Calculated properties

chalcopyrite zinc tin nitride, (0 0 1) facet, outermost layer Zn (out of ZnSn), subsurface 2 N, from the bulk band edges / hybrid DFT (HSE06) / surface ionization energy: 5.23 eV
Ni$_6$GeAs (space group P4/mmm, No. 123) / DFT (r2SCAN) (remark: metallic, and in good metals electrons carry most of the heat) / electronic part of the thermal conductivity at 300 K derived from the electrical resistivity via the W–F law: 23 W m⁻¹ K⁻¹ / Pugh ratio (K/G): 2.45 / longitudinal elastic wave velocity (v$_l$): 5.89 km/s / shear-wave speed c$_s$: 3.03 km/s / mean sound velocity v$_m$: 3.39 km/s / Debye temperature (Θ$_D$): 453 K / minimum lattice thermal conductivity: 1.3 W m⁻¹ K⁻¹
La$_3$Mg$_2$In (space group Cmmm, No. 65) / DFT (r2SCAN) / formation energy from the elements: -0.31 eV atom⁻¹
Ba$_2$ZnSe$_3$ (space group Pnma, No. 62) / hybrid DFT (HSE06) / HSE06 BTE lattice thermal conductivity κ$_L$ in the best-conducting direction at 300 K: 1.63 W m⁻¹ K⁻¹
HoMgSn (space group I4/mmm) / DFT (r2SCAN) / interband ε$_2$ averaged over 800–2500 nm: 23
CaAc$_2$B$_{10}$O$_{19}$ (space group C2, No. 5) / DFT (r2SCAN) / actinium 6d occupation number per atom: 1.0 / mean energy of the filled actinium 6d states measured from the valence band edge: -2.77 eV / actinium 5f occupation number per atom: 0.4 / mean energy of the filled actinium 5f states measured from the valence band edge: -2.31 eV / boron 2p occupation number per atom: 1.1 / mean energy of the filled boron 2p states measured from the valence band edge: -5.21 eV
Sr2Bi2Se5 (space group P-3m1), (0001) surface, ending in Se over Bi, from the bulk band edges / r2SCAN+rVV10 / surface ionization energy: 5.95 eV
La$_7$Rh$_5$ (space group C2/m, No. 12) / DFT (r2SCAN) / bulk modulus: 59 GPa
Sr$_2$CuTaO$_6$ (space group Fm$\bar{3}$m, No. 225) / DFT (r2SCAN) / energy above the ground-state hull: 29 meV/atom / energy of cohesion: 5.88 eV atom⁻¹ / volumetric mass density: 7.02 g/cc / ΔH$_f$ (incl. SOC): -2.635 eV atom⁻¹
Zr$_9$Mo$_4$Si (space group P6$_3$/mmc, No. 194) / DFT (r2SCAN) / Re ε$_r$ at 633 nm wavelength: -0.27 / imaginary permittivity ε″ at 633 nm: 30
Sr$_2$CuHfS$_5$ (space group Cmc2$_1$, No. 36) / DFT (r2SCAN) / elastic constant C$_{44}$: 18.6 GPa / elastic constant C$_{55}$: 38.2 GPa / elastic constant C$_{66}$: 31.6 GPa
Hf2TiNi2Pd2As4 (space group Pm) / DFT (r2SCAN) / cell volume per atom: 16.4 Å³/atom